Computed values

SevenNet-l3i5 (machine-learned potential) run on WMo2N3 (space group P-6m2) finished: unit cell volume (12 atoms) = 123.1 Å³
PBE run on CuAl (space group Pm3̄m, #221) finished: unit cell volume (Z = 1) = 26.80 Å³
r²SCAN+rVV10 run on SbAsO3 (space group R3) finished: unit cell volume (hexagonal axes) = 275.7 Å³, number of formula units Z = 3, volume per atom = 18.38 Å³
r²SCAN run on In₃Al₂P₂Bi₃ (space group R3m, #160) finished: unit cell volume (hexagonal axes) = 918.2 Å³, number of formula units Z = 3, volume per atom = 30.61 Å³
MS-PBEl run on HfTiIr₆ (space group Fm3̄m, #225) finished: unit cell volume = 466.2 Å³, number of formula units Z = 4
r²SCAN+D3(BJ) run on ScAl₂B₅N₈ (space group P3m1, #156) finished: unit cell volume = 171.4 Å³, number of atoms in the cell = 16
r²SCAN run on SrLaON (space group P4/mmm) finished: unit cell volume (4 atoms) = 71.88 Å³, volume per atom = 17.97 Å³
PBE0 run on Zn₂SnSeS₃ (space group Cm, #8) finished: unit cell volume = 330.1 Å³, number of formula units Z = 2